Calculated properties

formula, symmetry, system, theory, remark, result
Si, -, germanium–platinum complex (Ge_Si–Pt_Si), DFT-r2SCAN, -, binding energy (positive if they attract) (Ge_Si(0) + Pt_Si(+2) → Ge_Si–Pt_Si(+2)) -0.05 eV; binding energy (positive if they attract) (Ge_Si(0) + Pt_Si(+1) → Ge_Si–Pt_Si(+1)) -0.09 eV; binding energy (positive if they attract) (Ge_Si(0) + Pt_Si(0) → Ge_Si–Pt_Si(0)) -0.09 eV; binding energy (positive if they attract) (Ge_Si(0) + Pt_Si(-1) → Ge_Si–Pt_Si(-1)) -0.16 eV
anatase TiO2, -, yttrium–hydrogen complex (Y_Ti–H_i), DFT-HSE06, -, binding energy (positive if they attract) (Y_Ti(0) + H_i(+1) → Y_Ti–H_i(+1)) 0.32 eV; binding energy (positive if they attract) (Y_Ti(-1) + H_i(+1) → Y_Ti–H_i(0)) 0.41 eV
alpha-quartz SiO2, P3221, As on Si's site next to S on O's site, DFT-HSE06, -, binding energy (positive if they attract) (Fermi level at mid-gap) 1.00 eV; binding energy (positive if they attract) (Fermi level at the conduction band's bottom) 1.19 eV; binding energy (positive if they attract) (between neutral defects) 1.16 eV
monoclinic HfO2, -, aluminum–calcium complex (Al_Hf–Ca_Hf), DFT-r2SCAN, the host may rearrange around Al_Hf–Ca_Hf(0); the host may rearrange around Ca_Hf(0), binding energy (positive if they attract) (Al_Hf(0) + Ca_Hf(0) → Al_Hf–Ca_Hf(0)) 1.14 eV
monoclinic ZrO2, P21/c, Mg on Zr's site next to Nb on Zr's site, DFT-r2SCAN, the host may rearrange around Mg_Zr–Nb_Zr(+1), binding energy (positive if they attract) (Mg_Zr(0) + Nb_Zr(+1) → Mg_Zr–Nb_Zr(+1)) 0.13 eV
HfZrO4, Pc, "Ti on Hf's site next to Y on Hf's site, an ordered alloy", DFT-r2SCAN, -, binding energy (positive if they attract) (Ti_Hf(0) + Y_Hf(0) → Ti_Hf–Y_Hf(0)) 0.22 eV; binding energy (positive if they attract) (Ti_Hf(0) + Y_Hf(-1) → Ti_Hf–Y_Hf(-1)) 0.13 eV; binding energy (positive if they attract) (Ti_Hf(-1) + Y_Hf(-1) → Ti_Hf–Y_Hf(-2)) -0.10 eV; binding energy (positive if they attract) (Ti_Hf(-2) + Y_Hf(-1) → Ti_Hf–Y_Hf(-3)) -0.27 eV
zinc-blende GaAs, F-43m, Be on Ga's site next to a vacancy of Ga, DFT-r2SCAN, Be_Ga–v_Ga can rearrange into a lower defect; v_Ga can rearrange into a lower defect, binding energy (positive if they attract) (Be_Ga(-1) + v_Ga(-1) → Be_Ga–v_Ga(-2)) -0.23 eV; binding energy (positive if they attract) (Be_Ga(-1) + v_Ga(-2) → Be_Ga–v_Ga(-3)) -0.39 eV; binding energy (positive if they attract) (Be_Ga(-1) + v_Ga(-3) → Be_Ga–v_Ga(-4)) -0.89 eV
monoclinic InGaZnO4 (indium gallium zinc oxide), P2/m, "vacancy–hydrogen complex (V_Zn–H_i), compositionally ordered alloy", PBE0, -, binding energy (positive if they attract) (v_Zn(-2) + H_i(+1) → v_Zn–H_i(-1)) 2.33 eV
GaN (gallium nitride), -, arsenic–boron complex (As_N–B_Ga), DFT-HSE06, As_N–B_Ga(+4) may not be converged, binding energy (positive if they attract) (As_N(+1) + B_Ga(+1) + 2 h⁺ → As_N–B_Ga(+4)) 2.08 eV
rutile SnO2, P42/mnm, F on O's site next to Zn on Sn's site, DFT-HSE06, the host may rearrange around Zn_Sn(+2), binding energy (positive if they attract) (Fermi level at the valence band's top) 0.21 eV
4H-SiC, P63mc, B on C's site next to interstitial O, DFT-HSE06, -, binding energy (positive if they attract) (Fermi level at the valence band's top) 3.20 eV; binding energy (positive if they attract) (Fermi level at mid-gap) 1.09 eV; binding energy (positive if they attract) (Fermi level at the conduction band's bottom) -0.71 eV; binding energy (positive if they attract) (between neutral defects) 1.77 eV
β-Ga2O3, C2/m, Mg on Ga's site next to Si on Ga's site, DFT-HSE06, -, binding energy (positive if they attract) (Fermi level at the host's own trapped hole's level) 0.04 eV; binding energy (positive if they attract) (Fermi level at mid-gap) 0.50 eV; binding energy (positive if they attract) (Fermi level at the conduction band's bottom) 0.50 eV; binding energy (positive if they attract) (between neutral defects) 3.90 eV
A-La2O3, -, nitrogen–strontium complex (N_O–Sr_La), DFT-HSE06, the host may rearrange around N_O–Sr_La(+1); the host may rearrange around N_O(+2), binding energy (positive if they attract) (N_O(+2) + Sr_La(-1) → N_O–Sr_La(+1)) 0.46 eV
cubic Y2O3, -, germanium–oxygen complex (Ge_Y–O_i), DFT-HSE06, some electrons of Ge_Y(-3) may be the host's own, binding energy (positive if they attract) (Fermi level at the conduction band's bottom) -1.10 eV
CdTe (cadmium telluride), -, silver–hydrogen complex (Ag_Cd–H_i), DFT-HSE06, -, binding energy (positive if they attract) (Fermi level at the valence band's top) 0.54 eV; binding energy (positive if they attract) (Fermi level at mid-gap) 0.69 eV; binding energy (positive if they attract) (Fermi level at the conduction band's bottom) 0.35 eV; binding energy (positive if they attract) (between neutral defects) 2.05 eV
fluorite CaF2, -, lanthanum–yttrium complex (La_Ca–Y_Ca), PBE0, the host may rearrange around La_Ca–Y_Ca(0); the host may rearrange around La_Ca(-1), binding energy (positive if they attract) (La_Ca(-1) + Y_Ca(+1) → La_Ca–Y_Ca(0)) 0.97 eV